* monoclinic K3Po2Sc3Se4 (C2/m, no. 12): DFT-r2SCAN M_tot 0.00 μB per formula unit
* PbVTeO6 (P-31c): r²SCAN+U M_tot 0.00 μB per formula unit
* cubic Co2MnPb (Fm-3m, no. 225): DFT-PBEsol net moment per formula unit 5.09 μB
* monoclinic BrCl6Y (C2/c, no. 15): r²SCAN+rVV10 M_tot 0.00 μB per formula unit
* rhombohedral Co3Fe2GaNiSi (R3m, no. 160): DFT-r2SCAN net magnetic moment 11.37 μB/formula unit
* monoclinic BaPd2S4 (P21/m, no. 11): r²SCAN+rVV10 total spin moment per formula unit 0.00 μB
* NaNiP2 (C2/c): DFT-r2SCAN net magnetic moment 0.00 μB/formula unit
* orthorhombic B2ScW (Cmcm, no. 63): DFT-r2SCAN total spin moment 0.00 μB/formula unit
* tetragonal CoRhSn4 (I4/mcm, no. 140): DFT-r2SCAN net moment per formula unit 0.00 μB
* tetragonal Ni5V4 (I4/mmm, no. 139): DFT-r2SCAN magnetic moment per formula unit 0.00 μB
* CsCl-type IrY: SCAN net moment per formula unit 0.07 μB
* hexagonal cadmium hydroxybromide (P63mc, no. 186): DFT-r2SCAN net moment 0.00 μB/formula unit